Calculated properties

Formula	Space group	Functional	Remark	Result
Mg2RhB6	Cmmm	r2SCAN meta-GGA	-	cell volume (36 atoms) 337.0 Å³
B-vanadium pentoxide	#15	PET-OMat-S (machine-learned potential)	-	unit cell volume 298.4 Å³; number of formula units Z 4
NaZnSnSb	P21	r2SCAN meta-GGA	-	volume of the conventional unit cell 640.8 Å³; number of atoms in the cell 24
AgZr₂	#139	PET-OMat-S (machine-learned potential)	-	volume of the unit cell (Z = 2) 129.1 Å³
Al₄CuLa	#63	r2SCAN meta-GGA	-	unit cell volume (Z = 4) 449.5 Å³
Ca₄SnTe₅	#12	r2SCAN+rVV10	-	conventional cell volume 643.0 Å³; number of formula units Z 2
As₂S₂Se	#14	MACE-MPA-0+D3(BJ) (machine-learned potential)	doubtful: it relaxed to a cell whose proportions differ from the given one's by over 8%	cell volume V 470.2 Å³; number of atoms in the cell 20; volume per atom 23.51 Å³
MgTaO	P21/m	r2SCAN meta-GGA	-	conventional cell volume (Z = 16) 593.8 Å³
NbPd	#129	r2SCAN meta-GGA	-	unit-cell volume (4 atoms) 66.18 Å³; volume per atom 16.54 Å³
BiGeSbSe₄	#160	r2SCAN+rVV10	-	volume of the conventional unit cell (hexagonal axes, 21 atoms) 558.6 Å³
In5N2PSbAs	Cm	HSE06 hybrid DFT	-	conventional cell volume (20 atoms) 454.5 Å³
YVO4	Cmcm	r2SCAN meta-GGA	-	conventional cell volume 357.8 Å³; number of formula units Z 4
La2VMoO6	P21/c	r2SCAN+U+rVV10	-	cell volume (Z = 2) 254.2 Å³
CeFeSi	#129	DFT (PBEsol)	-	conventional cell volume (Z = 2) 105.5 Å³; volume per atom 17.59 Å³
Y8Sn5Sb	I-4	r2SCAN meta-GGA	-	cell volume (Z = 2) 800.0 Å³
ClFO	#9	r2SCAN+rVV10	-	unit cell volume 400.3 Å³; number of atoms in the cell 24; volume per atom 16.68 Å³